Crystal, Space group, Case, Method, Remark, (-/0) charge transition level above the VBM [eV], (-/0) charge transition level below the CBM [eV]
W2ZrO8, P2_13, Al_{Zr}, r²SCAN with HSE06 band edges, further charges may be stable, 1.76, 3.42